ZnGa$_{2}$Te$_{2}$S$_{2}$ (space group P1)
functional: r2SCAN+rVV10
stiffness coefficient c$_{24}$: -12.5 GPa
stiffness coefficient c$_{25}$: 1.3 GPa
stiffness coefficient c$_{26}$: 0.7 GPa
stiffness coefficient c$_{34}$: -11.7 GPa
stiffness coefficient c$_{35}$: -1.2 GPa
stiffness coefficient c$_{36}$: -0.3 GPa

AgAuSn$_{4}$ (space group P2/m)
functional: r2SCAN meta-GGA
density of states at the Fermi level with spin-orbit coupling: 0.44 per eV per atom

ordered Ba$_{0.5}$Sr$_{0.5}$RuO$_{4}$ (space group R$\bar{3}$)
functional: r2SCAN meta-GGA
hole effective mass in the ab plane: 14 m₀

YTi$_{2}$Sn (space group Cmcm)
functional: r2SCAN meta-GGA
electron occupation of the 4d subshell per yttrium atom: 2.1
centroid of the occupied Y 4d PDOS (E$_{F}$ = 0): -1.63 eV
electron occupation of the 3d subshell per titanium atom: 2.9
centroid of the occupied Ti 3d PDOS (E$_{F}$ = 0): -1.17 eV
electron occupation of the 5s subshell per tin atom: 1.4
centroid of the occupied Sn 5s PDOS (E$_{F}$ = 0): -7.60 eV

MgNi deposited on a-SiO$_{2}$
functional: r2SCAN with HSE06 band edges
remark: a learned potential made the glass; doubtful
Φ$_{Bp}$: 5.97 eV

Na$_{2}$TiSe$_{3}$ (space group Imm2), in the unit cell of Ag$_{2}$TiSe$_{3}$
functional: GGA-PBEsol
remark: without LO-TO splitting
highest phonon wavenumber at q = 0 (without LO–TO splitting): 396 cm-1

hexagonal BN, defect pair of magnesium at the boron position and a missing nitrogen atom
functional: PBE0
binding energy of the complex for $\mathrm{Mg_{B}}^{0}$ + $\mathrm{v_{N}}^{1+}$ -> ($\mathrm{Mg_{B}}$–$\mathrm{v_{N}}$)$^{1+}$ (isolated defects minus complex): 3.71 eV
binding energy of the complex for $\mathrm{Mg_{B}}^{1-}$ + $\mathrm{v_{N}}^{1+}$ -> ($\mathrm{Mg_{B}}$–$\mathrm{v_{N}}$)$^{0}$ (isolated defects minus complex): 4.75 eV
binding energy of the complex for $\mathrm{Mg_{B}}^{1-}$ + $\mathrm{v_{N}}^{0}$ -> ($\mathrm{Mg_{B}}$–$\mathrm{v_{N}}$)$^{1-}$ (isolated defects minus complex): 3.77 eV
binding energy of the complex for $\mathrm{Mg_{B}}^{1-}$ + $\mathrm{v_{N}}^{1-}$ -> ($\mathrm{Mg_{B}}$–$\mathrm{v_{N}}$)$^{2-}$ (isolated defects minus complex): 2.62 eV

Sr$_{3}$Ta$_{6}$Si$_{4}$O$_{26}$ (space group P$\bar{6}$2m), iron at the tantalum position, in the growth regime where the defect forms most readily
functional: r2SCAN with HSE06 band edges
remark: further charges may be stable
E$_{f}$(q = -3, E$_{F}$ = E$_{VBM}$): 10.40 eV

CaNiO3 (space group I4/mcm)
functional: HSEsol
maximum local spin moment: 0.751 μB

LaPt$_{3}$Al$_{2}$ (space group P6/mmm)
functional: r2SCAN meta-GGA
La 5d PDOS at E$_{F}$ (states/eV/La atom): 0.41
La 4f PDOS at E$_{F}$ (states/eV/La atom): 0.073
Pt 5d PDOS at E$_{F}$ (states/eV/Pt atom): 0.17
Al 3p PDOS at E$_{F}$ (states/eV/Al atom): 0.25

TbIG (Tb$_{3}$Fe$_{5}$O$_{12}$)
functional: r2SCAN+U
theoretical density: 6.58 g/cm^3
energy above the lowest-energy combination of other phases: -2 meV per atom
measured: density 6.533 g/cm³ (garnet, theoretical density from lattice constant)

ordered Mg$_{0.25}$Zn$_{0.75}$Se (space group I$\bar{4}$2m)
functional: r2SCAN with HSE06 band edges
p-type pinning level above the valence band edge: -0.21 eV
depth of the n-type pinning level below E$_{C}$: -0.15 eV

Mg6Ni2In (space group Immm)
functional: r2SCAN meta-GGA
reflection dip wavelength λ$_{dip}$: 620 nm
reflectance at the dip: 66 %

MnFe$_{2}$Co (space group I4/mmm)
functional: r2SCAN-L
total magnetic moment per atom: 1.3 μB per atom

Hf2SnC (space group R3m)
functional: r2SCAN meta-GGA
lowest optical phonon frequency at Γ (imaginary shown as negative): 80.34 cm-1

Pt(111) bonded to fluorite-structured SrF$_{2}$(110)
functional: r2SCAN+rVV10 with HSE06 band edges
Φ$_{Bn}$: 5.07 eV